Computed values

crystal; space group; functional; result
rhombohedral YOF(0001) covered by rhombohedral SbI3(0001); -; r2SCAN+rVV10; "W_sep 0.23 J m⁻²; shortest distance across the interface 3.17 Å; interfacial dipole -0.05 eV"
cubic GeTe; Fm-3m; r2SCAN+rVV10; frequency of the highest optical mode at Γ in the computed cell 86.70 1/cm
CdLaSn; P63/mmc, no. 194; DFT (r2SCAN); mean atomic volume 28 Å^3/atom
CaCl6Na2Sn; R3, no. 146; DFT (PBEsol); mean atomic volume 27 Å^3/atom
CeKO4Ti; P4/nmm, no. 129; r2SCAN+U; "effective density of states at the valence band edge at 300 K 1.4e+20 cm⁻³; separation of the two highest valence bands in the VBM spin channel 0.04 eV; separation of the valence-band edges of the two spin channels 2.86 eV"
CrF6Ga; Imma, no. 74; r2SCAN+U; computed band gap 3.8 eV
Pd2PtSb; F-43m, no. 216; DFT (r2SCAN); "real relative permittivity (n² − k²) at 633 nm -6.7; ε″(633 nm) 9.2"
Pd4SnY; Pbam, no. 55; DFT (r2SCAN); ρλ figure of merit along the worst transport axis 23.5 ×10⁻¹⁶ Ω m²